Compound & Symmetry & System & Theory & Remark & Highest zone-center phonon [cm⁻¹] \\
\hline
CaClI & C2/m & at 1 GPa & r2SCAN+D3(BJ) & without LO-TO splitting & 252 \\
tetragonal Cu2CaSrO4 & I4/mmm, no. 139 & - & PBEsol+U & has imaginary modes; without LO-TO splitting & 568 \\
YScO2S & P4mm & - & SevenNet-l3i5+D3(BJ) (machine-learned potential) & without LO-TO splitting & 565 \\
monoclinic Y13La3O24 & C2, no. 5 & - & r²SCAN & without LO-TO splitting & 582 \\
monoclinic HgMgTe2 & C2/m, no. 12 & - & SG4 & without LO-TO splitting & 223 \\
C4H7I2NS2 & Cc & +2.4% uniaxial strain along [010] & r²SCAN & without LO-TO splitting & 3155 \\
Ti2CoNiSi2 & R3m & - & PET-OMat-S (machine-learned potential) & without LO-TO splitting & 320 \\
tetragonal Al4Ga3InSr2Ba2 & I4mm, no. 107 & - & PET-OMat-S (machine-learned potential) & without LO-TO splitting & 243 \\